CaMoB3 (space group P21/m); DFT (r2SCAN) (remark: metallic, and in good metals electrons carry most of the heat); bulk over shear modulus 1.28; longitudinal sound speed 8.59 km/s; transverse sound speed 5.32 km/s; mean sound speed 5.86 km/s; Debye temperature 773 K; minimum lattice thermal conductivity 2.1 W/(m K)
WMoS2Te2, As substituting for S (next to 1 Mo and 2 W) in a sheet, 1 in 12; DFT (PBEsol); substitution energy 1.95 eV
triclinic Tl4Ta2S11 (space group P-1), (010) slab, outermost layer S, subsurface Tl (out of TlS), S, S, S (out of TlS), Ta and S; r2SCAN+rVV10; tensile surface stress averaged over directions 0.0 N/m
AgPtO2 (space group C2/m); r2SCAN+SOC; valence spin splitting 0.00 meV; valence spin splitting coefficient α 0.00 eV Å; conduction spin splitting 0.00 meV; conduction spin splitting coefficient α 0.00 eV Å
rhombohedral Li2Ca5Sc4O10 (space group R-3m); DFT (r2SCAN); width of the clear window above the lowest plasmon 0.00 eV; width of the hyperbolic range of photon energy 0.01 eV; chroma C* 41; lightness L* 42; redness a* 25; yellowness b* 32
monoclinic Cs2PbNp2Se6 (space group C2/m); r2SCAN+rVV10; hole mass (along b) 4.2 m_e; hole mass (at 3° from a) 4.8 m_e; hole mass (at 3° from the normal to the ab plane) 39 m_e
monoclinic BiPS4 (bismuth tetrathiophosphate) (space group P21/c); r2SCAN+rVV10; energy above hull 0.0 meV/atom; cohesive energy 3.45 eV/atom; density 4.10 g/cm³; formation energy with spin-orbit coupling -0.325 eV/atom [expt.: BiPS4 (Ibca): density 4.18 g/cm³ (single crystal, directly measured density)]
Ta2C/SiGe(100) Schottky contact; DFT (r2SCAN); interface energy 1.36 J/m²
tetragonal ordered La3In0.75Al0.25 (space group P4/mmm), substitutional strontium impurity at the lanthanum site (SrLa) (site 3 of 5), site fraction 1/24; DFT (r2SCAN); density of states within about 0.4 eV of the Fermi level 1.142 states/eV per atom
hexagonal La6ZnSb2 (space group P-62m); r2SCAN+rVV10; site moments (Zn) -0.07 μB
monoclinic MgCo3O6 (space group C2); r2SCAN+U; gap slope with pressure -20.2 meV/GPa; calculated gap slope with log volume 2.53 eV; calculated least direct gap slope with log volume 2.50 eV; log moment slope with log volume 2.67; hydrostatic bulk modulus 125 GPa
orthorhombic Sr3SnTe4 (space group Pmm2); mBJ; calculated smallest direct gap 1.155 eV
monoclinic Pb2Ti4O9F2 (space group C2/m); DFT (r2SCAN); rms displacement along one axis at 0 K (Pb) 0.038 Å; rms displacement along one axis at 0 K (Ti) 0.039 Å; rms displacement along one axis at 0 K (O) 0.058 Å; rms displacement along one axis at 0 K (F) 0.064 Å
monoclinic ordered Ba0.5Sr0.5LaAu2Sn2 (space group C2/m); DFT (r2SCAN); volume 28.4 Å³ per atom
monoclinic Ga4SiO8 (space group C2/m), substitutional manganese impurity at the gallium site (MnGa), Wyckoff site 4i, x = 0.46, y = 0, z = 0.28; r2SCAN with HSE06 band edges (remark: further charges may be stable); unpaired electrons (charge +2) 2; unpaired electrons (charge +1) 3; unpaired electrons (charge 0) 4; unpaired electrons (charge -1) 5
cubic MgHfFe4 (space group F-43m); DFT (PBEsol) (remark: without LO-TO splitting); highest zone-center phonon frequency 350 cm⁻¹